Crystal; Space group; Theory; Result
2H-BaNiO3; P63/mmc; HSE06+BSE; spectral position of the lowest-energy bright exciton 2.750 eV
Cs₂NiTeO₆; No. 164; G0W0+BSE; spectral position of the lowest-energy bright exciton 3.186 eV
KMgRhH₆; No. 216; HSE06+BSE; "spectral position of the lowest-energy bright exciton 3.663 eV; refractive index n at 589 nm with electron-hole interaction 2.255"
Rb₂PdH₆; No. 225; HSE06+BSE; "spectral position of the lowest-energy bright exciton 3.837 eV; refractive index n at 589 nm with electron-hole interaction 1.971"